Calculated properties

Crystal, Space group, System, Theory, Result
Ir₂PdMgO₆, Cmmm, -, r2SCAN, interband ε2 at 0.5 eV 15; interband ε2 at 0.75 eV 7.8; interband ε2 at 1 eV 4.0; interband ε2 at 1.25 eV 2.5; interband ε2 at 1.5 eV 3.2; interband ε2 at 2 eV 2.7
La5IrSn2, Pbam, -, r2SCAN, partial DOS of La 5d states at EF per eV and La atom 0.98; partial DOS of La 4f states at EF per eV and La atom 0.088; partial DOS of Ir 5d states at EF per eV and Ir atom 0.14; partial DOS of Sn 5s states at EF per eV and Sn atom 0.014; partial DOS of Sn 5p states at EF per eV and Sn atom 0.29
Sr2Au15In2, R-3m, -, r2SCAN, ρλ product along the least favorable axis 20.2 ×10⁻¹⁶ Ω m²
VZrNd₂O₆, P2₁/c, -, r2SCAN, volume 13.1 Å³ per atom
SrMgF4, P21, -, AM05, unit-cell parameter a 7.596 angstrom; unit-cell edge length b 16.930 angstrom; c-axis lattice parameter 7.823 angstrom; β 104.84 °
FeRb₃S₃, Cmce, -, r2SCAN+rVV10, b-axis electron effective mass 27 m_e
sapphire (Al₂O₃), -, N(O)-C(O) complex, r2SCAN, "pairing energy (C(O)⁰ + N(O)⁰ ⇌ (C(O)-N(O))⁰, positive = bound) 1.99 eV"
Li₂MgSe₂O₆, P3̄, -, r2SCAN+rVV10, density-of-states mass of conduction electrons 2.2 m_e; effective conduction band density of states (300 K) 8.4e+19 cm^-3; energy separation between the two lowest conduction bands 0.83 eV; hole eff. mass 3.0 m_e; density of states effective mass of holes 2.8 m_e; valence band effective density of states Nv at 300 K 1.2e+20 cm^-3
MgCd3Se2Te2, Cmm2, -, PBEsol, absorption edge at α = 10 μm⁻¹ 2.375 eV; 589 nm reflectivity 26.12 %; index of refraction at 589 nm 3.074; index of refraction at 193 nm 1.707; k at 193 nm 2.262
InSe3, P1, at 300 K, r2SCAN+rVV10, median mean free path Λ of thermal energy carriers 14 nm; median group speed of heat-conducting phonon modes 1.5 km s⁻¹; τ_median of heat-conducting phonons 8.6 ps
Ti₃Zn₂O₈, P4₃32, -, r2SCAN, frequency of the strongest Raman-active phonon 738 1/cm; percentage share of the strongest Raman line in the spectrum's area 24; Raman efficiency dS/dΩ of the most intense line 370 ×10⁻⁹ per cm per sr; total Raman scattering efficiency S 1500 ×10⁻⁹ per cm per sr; average high-frequency dielectric constant ε∞ 4.94
SnZnCu₂O₄, C2/m, "neutral point defect Va(Zn), 32-site supercell", r2SCAN+D3(BJ), cell spin magnetic moment 2 μ_B; maximum atom-resolved spin moment 0.234 μ_B
BaCa9Ir20, P-3m1, -, r2SCAN, formation energy from the elements -0.49 eV/atom
PdGeSeS₂, C2/m, T = 600 K, r2SCAN+rVV10, "single-grain lattice thermal conductivity κl (a axis, 100 nm grain) 0.61 W/(m·K); κL along b in a single 100 nm grain 12 W/(m·K); grain-interior phonon thermal conductivity parallel to c at 100 nm grain size 0.56 W/(m·K)"
Pb₃Cd₅S₇Te, Cm, -, HSE06, formation energy from the elements -0.56 eV/atom
LuBi3O4Cl4, Amm2, -, r2SCAN+rVV10, volume 18.2 Å³ per atom